DFT results

orthorhombic NaSi2N3 (Cmc21) by AMSET (on r²SCAN's bands) → electron mobility in the cell 262.5 cm²/Vs, μ_p in the cell 24.7 cm²/Vs